First-principles data

When tetragonal Y2WO6 (space group I-42m, #121) is calculated with r2SCAN meta-GGA, the formation energy is -3.21 eV per atom. Experiment gives Y2WO6 (P2/c) a formation enthalpy of -2929 kJ/mol.
We ran r2SCAN+rVV10 on triclinic C11H21O2P (space group P-1, #2) and found that its elastic constant (C44) is 6.0 GPa, its elastic constant (C55) is 4.3 GPa, its elastic constant (C66) is 5.2 GPa, its elastic constant (C14) is -2.0 GPa, its elastic constant (C15) is -0.1 GPa and its elastic constant (C16) is 1.0 GPa.
We ran RPBE on the (311) surface of cubic ZrNi4Zn (space group F-43m, #216) (spin polarization neglected) and found that its surface energy is 1.79 J/m².
We ran r2SCAN+U on tetragonal Sr3Fe2O5Cl2 (space group I4/mmm, #139) and found that its isochoric specific heat at 298 K is 0.488 J/(g K).
We ran r2SCAN meta-GGA on tetragonal Y2AgIn8 (space group P4/mmm, #123) and found that its formation energy is -0.38 eV per atom.
We ran r2SCAN+rVV10 on Rb2Pb2BiSb (space group P3m1) and found that its electron mass (in the ab plane) is 0.26 m_e and its electron mass (along c) is 1.9 m_e.
We ran vdW-DF-C09 on CdI2-type HfS2 (uniaxial ε_[0001] = +2%, ε⊥ = 0) and found that its hole mass (harmonic mean over directions) is 0.694 m_e, its energy relative to the unstrained cell is 1.171 meV/atom and its uniaxial stress, positive in tension is 0.813 GPa.
When tetragonal CuAl5 (space group P4/mmm, #123) is calculated with r2SCAN+rVV10, the formation energy is -0.05 eV per atom.
When the Ni2Si(100) [Pnma]/BaSi2O5(100) [Pnma] interface is calculated with r2SCAN+rVV10 (remark: this method failed a lab check: work of separation), the work of separation is 0.741 J/m².
When wurtzite GaN (space group P63mc) is calculated with r2SCAN+rVV10, the highest phonon at Γ with LO-TO splitting is 745 cm⁻¹. In experiments on GaN (P63mc), the zone-centre LO phonon is 746 cm⁻¹ (wurtzite, E1 (E perpendicular to c)).
We ran r2SCAN+rVV10 on monoclinic Rb3YAc2Te6 (space group C2/m, #12) and found that its field gradient Vzz (Y) is 0.063 ×10²¹ V/m², its field gradient's asymmetry (Y) is 0.19, its field gradient Vzz (Ac) is 6.01 ×10²¹ V/m² and its field gradient's asymmetry (Ac) is 0.03.
We ran r2SCAN meta-GGA on tetragonal MnCuAl2 (space group P4/mmm, #123) and found that its volume is 13.3 Å³ per atom.
When orthorhombic Ca4Pt3Au (space group Pmm2, #25) is calculated with r2SCAN meta-GGA, the absorption of a small sphere in water (400 to 700 nm) is 16 μm²/μm³ and the absorption of a small sphere in water (700 to 1350 nm) is 6.1 μm²/μm³.
When tetragonal Pb2AlTaO6 (space group P4/mmm, #123) is calculated with DFT-LDA (remark: without LO-TO splitting), the highest zone-center phonon frequency is 764 cm⁻¹.
When triclinic Ba15Lu15ScIr4O45 (space group P1, #1) is calculated with r2SCAN meta-GGA, the volume is 15.4 Å³ per atom.
When rhombohedral CaSnC2O6 (space group R-3, #148) (+3% (0001) biaxial strain, out-of-plane dimension fixed) is calculated with G0W0+BSE, the binding energy of the lowest direct exciton is 1.063 eV, the energy of the lowest bright exciton is 5.107 eV and the refractive index at 589 nm with excitons is 1.890.